Computed values

Task: estimate the PBEsol result for the Sc-Au-Ga compound Sc<sub>3</sub>AuGa<sub>2</sub> (P4/mmm).
Answer: unit-cell volume (6 atoms) 110.7 Å³ and volume per atom 18.46 Å³

Q: What does r2SCAN give for CdPbAsSb (I2<sub>1</sub>2<sub>1</sub>2<sub>1</sub>)?
A: The cell volume (Z = 4) is 531.4 Å³ and the volume per atom is 33.21 Å³.

Task: estimate the vdW-DF-C09 result for the Sr-Cu-Sn compound SrCuSn (P6<sub>3</sub>/mmc) (remark: doubtful: it relaxed to a cell whose proportions differ from the given one's by over 8%).
Answer: cell volume (Z = 2) 152.8 Å³ and volume per atom 25.46 Å³

Q: What does r2SCAN+U give for Cu<sub>3</sub>AsO<sub>3</sub> (I-43d)?
A: The unit cell volume is 1723 Å³, the number of formula units Z is 16 and the volume per atom is 15.38 Å³.

Task: estimate the r2SCAN+rVV10 result for In<sub>3</sub>B<sub>3</sub>N<sub>4</sub>As<sub>2</sub> (Amm2).
Answer: cell volume V 395.9 Å³ and number of atoms in the cell 24

Task: estimate the r2SCAN+rVV10 result for ThIn2BaBr8 (Pmmm, orthorhombic).
Answer: cell volume V 419.3 Å³ and number of formula units Z 1

Task: estimate the SOGGA11 result for calcium titanium oxide (CaTi<sub>2</sub>O<sub>4</sub>) (Cmcm).
Answer: cell volume 307.1 Å³ and number of formula units Z 4

Task: estimate the LDA result for cesium silver bromide (Cs<sub>3</sub>AgBr<sub>4</sub>) (Pm-3m).
Answer: unit cell volume 308.3 Å³ and number of atoms in the cell 8

Task: estimate the PET-OMAD-S (machine-learned potential) result for the Zr-Ti compound ZrTi<sub>5</sub> (P-62m).
Answer: unit cell volume 106.1 Å³ and number of atoms in the cell 6

Q: What does BLYP give for defect chalcopyrite HgIn2Te4 (I-4)?
A: The volume of the unit cell is 575.1 Å³ and the number of formula units Z is 2.

Task: estimate the r2SCAN result for Ag<sub>3</sub>AsSe<sub>3</sub> (R3c).
Answer: unit cell volume (hexagonal axes, Z = 6) 1004 Å³

Task: estimate the EAM (force field) result for WNi3 (Pm-3n).
Answer: volume of the unit cell (8 atoms) 99.35 Å³